Computed values

Sc6RhTe2 [P-62m] by r2SCAN+rVV10 => α_sol (flat surface) 47 %, −Re(ε)/Im(ε) at a wavelength of 633 nm 0.16, R(633 nm) 52 %, T_vis (daylight, 200 nm thick film) 0.0 %, absolute reflectance anisotropy between polarizations at 633 nm 6 points
VCoB [Pnma] by r2SCAN meta-GGA => α_sol (flat surface) 38 %, −Re(ε)/Im(ε) at a wavelength of 450 nm 0.14, R(450 nm) 59 %, absolute reflectance anisotropy between polarizations at 450 nm 5 points
NaTlBi₂ [Fm3̄m] by r2SCAN+rVV10 => α_sol (flat surface) 27 %, −Re(ε)/Im(ε) at a wavelength of 800 nm 1.45, second-largest principal plasma energy ħω_p as a fraction of the largest 1
MgWB₄ [Cmmm] by r2SCAN meta-GGA => α_sol (flat surface) 56 %, −Re(ε)/Im(ε) at a wavelength of 633 nm 0.00, R(633 nm) 45 %, T_vis (daylight, 10 nm thick film) 26 %